Simulation summary

Crystal & Space group & Theory & net spin moment [Bohr magnetons per atom] \\
\hline
Tl2UGeTe4 & P2/m & r2SCAN+rVV10 & 0.00 \\
intermetallic PdPtHg$_2$ & No. 139 & r2SCAN meta-GGA & 0.00 \\
CuAl2O4 & I41/amd & r2SCAN meta-GGA & 0.00 \\